Simulation summary

B-phase vanadium(IV) oxide by r2SCAN+U → unscreened Drude plasma frequency ħω_p 1.42 eV, smallest eigenvalue of the unscreened plasma frequency tensor 0.24 eV, lowest plasmon energy ħω_pl 10.81 eV, interband transition threshold 0.31 eV, solar absorptivity of the opaque material 77 %, daylight transmittance of a 10 nm film 73 %
La3Pd3Ge (Imm2) by DFT-r2SCAN → unscreened Drude plasma frequency ħω_p 2.76 eV, smallest eigenvalue of the unscreened plasma frequency tensor 2.23 eV, lowest plasmon energy ħω_pl 11.10 eV, plasmonic quality factor −ε_1/ε_2 at 633 nm 0.33, solar absorptivity of the opaque material 43 %, daylight transmittance of a 10 nm film 32 %
Pd2AuSi4 (No. 166) by DFT-r2SCAN → unscreened Drude plasma frequency ħω_p 6.04 eV, smallest eigenvalue of the unscreened plasma frequency tensor 5.36 eV, lowest plasmon energy ħω_pl 17.77 eV, plasmonic quality factor −ε_1/ε_2 at 633 nm 0.34, solar absorptivity of the opaque material 36 %, daylight transmittance of a 10 nm film 28 %
La5Y2In (No. 42) by DFT-r2SCAN → unscreened Drude plasma frequency ħω_p 1.94 eV, smallest eigenvalue of the unscreened plasma frequency tensor 1.61 eV, lowest plasmon energy ħω_pl 10.96 eV, plasmonic quality factor −ε_1/ε_2 at 633 nm 0.44, solar absorptivity of the opaque material 34 %, daylight transmittance of a 10 nm film 21 %